Simulation summary

Formula; Space group; Case; Method; ω at 50% κph accumulation [cm-1]; ω at 90% κph accumulation [cm-1]
D024 TiNi3; -; T = 300 K; r2SCAN; 131; 214
NaSr2AlP3; C2/m, no. 12; T = 300 K; r2SCAN; 36; 182
Cs2La2CeS6; C2/m; at 600 K; r2SCAN+rVV10; 59; 115
CuSnF6; C2/c, no. 15; T = 300 K; r2SCAN; 54; 174
GeAsP; C2; at 300 K; r2SCAN+rVV10; 38; 82
Sr3Al3Ge2SbO14; P321, no. 150; T = 600 K; r2SCAN; 62; 355
Ge2B2O5; P1, no. 1; T = 300 K; r2SCAN; 40; 97
SrP; P-62m, no. 189; T = 600 K; r2SCAN+rVV10; 57; 130
Nd3WO6(BO3); P63; at 300 K; r2SCAN; 47; 130
indium sulfide; P61, no. 169; T = 600 K; r2SCAN+rVV10; 25; 54
SrPdIrO6; P-31c, no. 163; T = 600 K; r2SCAN; 65; 165
Ca2MoF8; C2/m; at 300 K; r2SCAN+U; 51; 206
perovskite calcium hafnium sulfide; -; T = 600 K; r2SCAN; 44; 133
Ag2CuTaS4; Pmn21; at 300 K; r2SCAN; 22; 94
AlSbSe4; C2/m, no. 12; T = 600 K; r2SCAN+rVV10; 48; 100
K3NpO4(OH)2·2H2O; P21/c, no. 14; T = 300 K; r2SCAN; 39; 133